tetragonal Cs2GeCl2I2 (space group I4/mmm) / r²SCAN / volume 39.3 Å³ per atom
tetragonal PdCo8 (space group I4/mmm), ε_biax = +1% in the (001) plane / SevenNet-0 (machine-learned potential) / lowest optical phonon at the zone centre (negative if imaginary) 106.6 cm⁻¹
tetragonal Y2Mg2Fe (space group I4/mmm) / r²SCAN / Neel temperature 538 K / mean field temperature 846 K / magnon bandwidth 324 meV
BaAg2SiSe2Te2 (space group C2) / rev-vdW-DF2 / mean electron mass 0.17 electron masses
orthorhombic cesium aluminum bromide (CsAlBr4) (space group Pnma), electron carriers / HSE06 + spin-orbit coupling / Seebeck coefficient at 300 K (doping 1e+18 per cm³) -366 μV/K / Seebeck coefficient at 300 K (doping 1e+19 per cm³) -180 μV/K / Seebeck coefficient at 300 K (doping 1e+20 per cm³) -53 μV/K
monoclinic Ca4Pd4ZnAg (space group C2/m) / PET-OMAD-S (machine-learned potential) / bulk modulus 69 GPa
cubic Rh3VS4 (space group P-43m), 600 K / r²SCAN / frequency below which heat is carried in 100 nm grains (50%) 41 cm-1 / frequency below which heat is carried in 100 nm grains (90%) 141 cm-1
rutile titanium(IV) oxide, Ta incorporated on the Ti sublattice (Ta_Ti) / HSE (remark: further charges may be stable) / emission width at 300 K (hole capture at charge 0) 0.61 eV